Computed values

- monoclinic SrCaAg (C2/m): r²SCAN energy above hull (E_hull) 13 meV per atom, energy of cohesion 2.45 eV per atom, N(EF) 0.69 per eV per atom, γ_bare 4.86 mJ/(mol K²), mass density 3.67 g/cc
- monoclinic ZrCrMn (Pm): r²SCAN energy above hull (E_hull) 59 meV per atom, energy of cohesion 4.16 eV per atom, N(EF) 0.69 per eV per atom, γ_bare 4.86 mJ/(mol K²), mass density 6.60 g/cc
- monoclinic NpSbSe4 (C2/m): r²SCAN+rVV10 energy above hull (E_hull) 135 meV per atom, energy of cohesion 3.91 eV per atom, N(EF) 0.47 per eV per atom, γ_bare 6.66 mJ/(mol K²), mass density 6.48 g/cc, E_form (SOC) -0.791 eV per atom
- tetragonal La2Pt4AuSn3 (P-4m2): r²SCAN energy above hull (E_hull) 59 meV per atom, energy of cohesion 5.27 eV per atom, N(EF) 0.49 per eV per atom, γ_bare 11.5 mJ/(mol K²), mass density 11.94 g/cc, E_form (SOC) -0.866 eV per atom
- tetragonal Pd6SnTeS (I4mm): r²SCAN energy above hull (E_hull) 25 meV per atom, energy of cohesion 4.09 eV per atom, N(EF) 0.51 per eV per atom, γ_bare 10.89 mJ/(mol K²), mass density 9.59 g/cc, E_form (SOC) -0.409 eV per atom
- La2AlSb4 (P-4m2): r²SCAN+rVV10 energy above hull (E_hull) 31 meV per atom, energy of cohesion 4.26 eV per atom, N(EF) 0.26 per eV per atom, γ_bare 4.20 mJ/(mol K²), mass density 6.40 g/cc, E_form (SOC) -0.920 eV per atom
- Ca3RhAg2 (Cmmm): r²SCAN energy above hull (E_hull) 34 meV per atom, energy of cohesion 3.21 eV per atom, N(EF) 0.41 per eV per atom, γ_bare 5.82 mJ/(mol K²), mass density 5.25 g/cc
- Y12Ni6Au (Im-3): r²SCAN energy above hull (E_hull) 30 meV per atom, energy of cohesion 4.58 eV per atom, N(EF) 1.04 per eV per atom, γ_bare 46.6 mJ/(mol K²), mass density 5.98 g/cc, E_form (SOC) -0.331 eV per atom
- monoclinic MgZr5 (Cm): r²SCAN energy above hull (E_hull) 52 meV per atom, energy of cohesion 4.98 eV per atom, N(EF) 0.97 per eV per atom, γ_bare 13.68 mJ/(mol K²), mass density 5.75 g/cc
- rhombohedral Sc4Rh2Pt (R-3m): r²SCAN energy above hull (E_hull) 78 meV per atom, energy of cohesion 5.65 eV per atom, N(EF) 0.51 per eV per atom, γ_bare 8.47 mJ/(mol K²), mass density 7.32 g/cc, E_form (SOC) -0.978 eV per atom
- monoclinic Sc2IrSi (P21/m): r²SCAN energy above hull (E_hull) 102 meV per atom, energy of cohesion 5.89 eV per atom, N(EF) 0.45 per eV per atom, γ_bare 4.24 mJ/(mol K²), mass density 7.20 g/cc, E_form (SOC) -0.923 eV per atom
- MgRuB2 (Pnma): r²SCAN energy above hull (E_hull) 69 meV per atom, energy of cohesion 5.33 eV per atom, N(EF) 0.23 per eV per atom, γ_bare 2.20 mJ/(mol K²), mass density 5.61 g/cc
- Sr3Pd2Al2 (Pbcm): r²SCAN energy above hull (E_hull) 31 meV per atom, energy of cohesion 3.52 eV per atom, N(EF) 0.60 per eV per atom, γ_bare 9.87 mJ/(mol K²), mass density 4.74 g/cc
- GdRh5 (P6/mmm): r²SCAN energy above hull (E_hull) 70 meV per atom, energy of cohesion 5.51 eV per atom, N(EF) 1.16 per eV per atom, γ_bare 16.44 mJ/(mol K²), mass density 11.11 g/cc
- tetragonal Fe4Zn5 (I4/mmm): r²SCAN energy above hull (E_hull) 13 meV per atom, energy of cohesion 2.90 eV per atom, N(EF) 0.40 per eV per atom, γ_bare 8.46 mJ/(mol K²), mass density 7.92 g/cc
- AgSe6I2 (P-1): r²SCAN+rVV10 energy above hull (E_hull) 28 meV per atom, energy of cohesion 2.51 eV per atom, N(EF) 0.53 per eV per atom, γ_bare 11.16 mJ/(mol K²), mass density 5.35 g/cc, E_form (SOC) -0.037 eV per atom
- monoclinic Pu2I5 (C2/c): r²SCAN+U energy above hull (E_hull) 29 meV per atom, N(EF) 1.15 per eV per atom, γ_bare 18.90 mJ/(mol K²), mass density 6.85 g/cc, N(EF) with SOC 1.21 per eV per atom
- tetragonal SrNbO3 (P4/mbm): r²SCAN energy above hull (E_hull) 0.0 meV per atom, energy of cohesion 6.45 eV per atom, N(EF) 0.25 per eV per atom, γ_bare 3.00 mJ/(mol K²), mass density 5.80 g/cc
- tetragonal Ba4Sr3Mg (P4/mmm): r²SCAN energy above hull (E_hull) 16 meV per atom, energy of cohesion 1.92 eV per atom, N(EF) 0.79 per eV per atom, γ_bare 14.88 mJ/(mol K²), mass density 3.03 g/cc
- orthorhombic Ti3Cu4Zn2 (Cccm): r²SCAN energy above hull (E_hull) 28 meV per atom, energy of cohesion 3.78 eV per atom, N(EF) 0.39 per eV per atom, γ_bare 8.37 mJ/(mol K²), mass density 7.27 g/cc
- monoclinic Sr2BiNiO6 (P21/c): r²SCAN+U energy above hull (E_hull) 57 meV per atom, N(EF) 0.02 per eV per atom, γ_bare 0.5 mJ/(mol K²), mass density 6.91 g/cc, E_form (SOC) -1.890 eV per atom
- tetragonal Sc5Al2As (I4/mcm): r²SCAN energy above hull (E_hull) 86 meV per atom, energy of cohesion 4.37 eV per atom, N(EF) 0.61 per eV per atom, γ_bare 11.60 mJ/(mol K²), mass density 3.57 g/cc
- orthorhombic PdZn5 (Cmmm): r²SCAN energy above hull (E_hull) 33 meV per atom, energy of cohesion 2.15 eV per atom, N(EF) 0.24 per eV per atom, γ_bare 3.36 mJ/(mol K²), mass density 8.64 g/cc
- tetragonal ordered CaPt2Sn0.5Si1.5 (P-4m2): r²SCAN energy above hull (E_hull) 45 meV per atom, energy of cohesion 5.34 eV per atom, N(EF) 0.37 per eV per atom, γ_bare 4.35 mJ/(mol K²), mass density 9.55 g/cc, E_form (SOC) -0.908 eV per atom
- hexagonal Ca2PdZn2P3 (P63/mmc): r²SCAN energy above hull (E_hull) 12 meV per atom, energy of cohesion 3.61 eV per atom, N(EF) 0.17 per eV per atom, γ_bare 3.20 mJ/(mol K²), mass density 4.39 g/cc
- orthorhombic La2Ni8P (Amm2): r²SCAN energy above hull (E_hull) 29 meV per atom, energy of cohesion 4.85 eV per atom, N(EF) 0.64 per eV per atom, γ_bare 16.6 mJ/(mol K²), mass density 8.13 g/cc
- orthorhombic Cr2NiPd6 (Fmmm): r²SCAN energy above hull (E_hull) 33 meV per atom, energy of cohesion 4.14 eV per atom, N(EF) 0.88 per eV per atom, γ_bare 18.63 mJ/(mol K²), mass density 10.41 g/cc
- orthorhombic Hf3AsN (Cmcm): r²SCAN energy above hull (E_hull) 0.0 meV per atom, energy of cohesion 6.68 eV per atom, N(EF) 0.28 per eV per atom, γ_bare 3.30 mJ/(mol K²), mass density 12.97 g/cc, E_form (SOC) -1.334 eV per atom
- SrPd2Si (Pmmn): r²SCAN energy above hull (E_hull) 23 meV per atom, energy of cohesion 4.43 eV per atom, N(EF) 0.36 per eV per atom, γ_bare 3.36 mJ/(mol K²), mass density 6.42 g/cc
- YScHf2P4 (P2/m): r²SCAN energy above hull (E_hull) 25 meV per atom, energy of cohesion 5.90 eV per atom, N(EF) 0.36 per eV per atom, γ_bare 6.80 mJ/(mol K²), mass density 6.65 g/cc, E_form (SOC) -1.592 eV per atom
- orthorhombic Sr4Ti4O11 (Amm2): r²SCAN energy above hull (E_hull) 35 meV per atom, energy of cohesion 6.33 eV per atom, N(EF) 0.22 per eV per atom, γ_bare 10.1 mJ/(mol K²), mass density 4.97 g/cc
- Ag3IrCl6F2 (C2/m): r²SCAN energy above hull (E_hull) 57 meV per atom, energy of cohesion 2.91 eV per atom, N(EF) 0.52 per eV per atom, γ_bare 14.8 mJ/(mol K²), mass density 5.03 g/cc, E_form (SOC) -0.809 eV per atom